Simulation summary

CrAg3S4 (P-43m), on the lattice of CrAg3Se4
functional: PBEsol+DMFT
electronic heat capacity coefficient γ: 53.760 mJ/(mol K²)

Ti$_2$InN (R-3m)
functional: PBEsol+DMFT
electronic heat capacity coefficient γ: 7.880 mJ/(mol K²)

Zr$_2$TaFe (P4mm), (110) surface plane, slab thickness = 4.4 Å
functional: PBEsol+DMFT
electronic heat capacity coefficient γ: 17.872 mJ/(mol K²)

Hf$_4$VCrN$_4$ (Cm)
functional: PBEsol+DMFT
electronic heat capacity coefficient γ: 13.57 mJ/(mol K²)

Co$_7$Al (Fm-3m), under biaxial strain of +1.6% in the (001) plane
functional: PBEsol+DMFT
electronic heat capacity coefficient γ: 85.68 mJ/(mol K²)

Ti3Te4 (R-3)
functional: PBEsol+DMFT
electronic heat capacity coefficient γ: 19.292 mJ/(mol K²)

Ni$_5$Ge (C2/m), under biaxial strain of -1% in the (100) plane
functional: PBEsol+DMFT
electronic heat capacity coefficient γ: 32.262 mJ/(mol K²)

YPt$_2$Ni$_3$ (P6/mmm)
functional: PBEsol+DMFT
electronic heat capacity coefficient γ: 30.132 mJ/(mol K²)

B2 CoGa (Pm-3m)
functional: PBEsol+DMFT
electronic heat capacity coefficient γ: 3.806 mJ/(mol K²)

Co$_5$Pt$_4$ (I4/mmm), (100) surface plane, slab thickness = 7.8 Å
functional: PBEsol+DMFT
electronic heat capacity coefficient γ: 306.72 mJ/(mol K²)

CoSn$_4$ (P4/nbm)
functional: PBEsol+DMFT
electronic heat capacity coefficient γ: 5.970 mJ/(mol K²)

SrIrNi (Imma)
functional: PBEsol+DMFT
electronic heat capacity coefficient γ: 7.533 mJ/(mol K²)

iron disilicide (FeSi2) (P4/mmm)
functional: PBEsol+DMFT
electronic heat capacity coefficient γ: 2.547 mJ/(mol K²)

C14 TiZn$_2$
functional: PBEsol+DMFT
electronic heat capacity coefficient γ: 16.170 mJ/(mol K²)

Co$_4$In$_3$Sn$_2$Sb (P3m1)
functional: PBEsol+DMFT
electronic heat capacity coefficient γ: 30.18 mJ/(mol K²)

VRh$_3$ (Pm-3m), under biaxial strain of +1.6% in the (111) plane
functional: PBEsol+DMFT
electronic heat capacity coefficient γ: 6.808 mJ/(mol K²)